DFT results

1. Hg3Te2Cl2 (space group I213), neutral Te vacancy, Te-rich: r2SCAN+rVV10 ΔE_f without atomic relaxation 3.20 eV, change in net magnetisation 0.0 μB